First-principles data

## HfTi2Li3 in P4/mmm
PBEsol+DMFT results
maximum long-time d-shell magnetic moment in the paramagnetic phase: 0.871 μB
largest instantaneous d-shell magnetic moment: 1.922 μB
quasiparticle mass renormalisation: 1.694